Simulation summary

Mg<sub>2</sub>AlTaN<sub>4</sub> (#31)
functional: DFT-r2SCAN
spontaneous polarization P<sub>s</sub>: 114 μC/cm²
upper-bound estimate of the polarization reversal barrier E<sub>b</sub>: 35.6 meV/atom
polar well depth ΔE per atom (upper bound): 29.9 meV/atom
upper bound on the theoretical polarization switching field: 15.1 MV/cm
E<sub>nonpolar</sub> − E<sub>polar</sub>: 29.9 meV/atom

Mg2ScNbO6 (R3)
functional: DFT-r2SCAN
spontaneous polarization P<sub>s</sub>: 87.9 μC/cm²
upper-bound estimate of the polarization reversal barrier E<sub>b</sub>: 81.1 meV/atom
polar well depth ΔE per atom (upper bound): 51.4 meV/atom
upper bound on the theoretical polarization switching field: 50.0 MV/cm
E<sub>nonpolar</sub> − E<sub>polar</sub>: 51.4 meV/atom